DFT results

crystal; theory; remark; inverse interface capacitance 1/Ci (ions relaxed) [m²/F]; extra SiO₂-equivalent thickness with electronic and lattice screening [Å]
cubic Ir(111) with a hexagonal BN(0001) overlayer; r2SCAN+rVV10; "an idealized interface; this method failed its lab check"; -1.7; -0.6